Calculated properties

TaCo3Si2 (P6/mmm) by r2SCAN -> unit cell volume (Z = 1) 71.64 Å³